DFT results

[r2SCAN meta-GGA] Ti6Rh7Ga16 intermetallic [Fm-3m]: volume of the unit cell (Z = 4) = 1759 Å³
[GGA-PBEsol] ordered Ba0.5Sr0.5ZrO3 [R3m]: cell volume V (hexagonal axes) = 431.6 Å³, number of atoms in the cell = 30
[r2SCAN+rVV10] Sr3GeO [Pnma]: cell volume = 508.4 Å³, number of formula units Z = 4
[r2SCAN meta-GGA] Hf2NbAu intermetallic [P4/mmm]: conventional cell volume (4 atoms) = 77.96 Å³
[PET-MAD-S 1.6 (machine-learned potential)] In2YAlN4 [Cm]: unit-cell volume = 235.5 Å³, number of formula units Z = 2
[GGA-PBEsol] FeCoSi4 (iron cobalt silicide) [R-3m]: unit cell volume (hexagonal axes, 18 atoms) = 228.8 Å³
[PET-OMat-S (machine-learned potential)] CaCdO2 [P4/mmm]: cell volume V = 55.59 Å³, number of atoms in the cell = 4
[r2SCAN meta-GGA] La8Rh2Ir3 intermetallic [C2/m]: unit-cell volume = 804.7 Å³, number of formula units Z = 2
[MACE-MPA-0 (machine-learned potential)] Cs4Pd2TeSe3 [Pm]: volume of the conventional unit cell = 353.0 Å³, number of atoms in the cell = 10, volume per atom = 35.30 Å³
[MACE-MPA-0 (machine-learned potential)] Lu2ScAlO6 (lutetium scandium aluminum oxide) [P4/mmm]: unit cell volume (Z = 1) = 112.5 Å³
[GGA-PBEsol] Co7Ni2Cu intermetallic [P3m1]: unit cell volume = 104.4 Å³, number of formula units Z = 1, volume per atom = 10.44 Å³
[optB86b-vdW] (SF3)(BF4) [R3]: unit-cell volume (hexagonal axes, 27 atoms) = 453.1 Å³